HfAuCoZn (F-43m) | SCAN (remark: not the ground state) | conventional cell volume 246.6 Å³ | number of atoms in the cell 16 | volume per atom 15.41 Å³
Rb2SiF2Cl4 (C2/m) | DFT (PBEsol) | unit cell volume 443.6 Å³ | number of atoms in the cell 18
Ba2CdAs2 (Cmc21) | HSE06 hybrid DFT | unit cell volume 656.4 Å³ | number of formula units Z 4
GaAlTeSSe (P1) | MACE-MPA-0 (machine-learned potential) | unit cell volume (10 atoms) 271.2 Å³
CdPd2Ag (Fm-3m) | OFR2 | volume of the unit cell 258.3 Å³ | number of formula units Z 4 | volume per atom 16.14 Å³
BaAgS2 (Cmcm) | HSE06 hybrid DFT | cell volume (16 atoms) 423.4 Å³
La2ZnPtO6 (R-3) | HSE06 hybrid DFT | unit cell volume (hexagonal axes) 374.0 Å³ | number of atoms in the cell 30
Rb2GeTeS2 (C2/m) | r2SCAN+rVV10 | cell volume 797.3 Å³ | number of formula units Z 4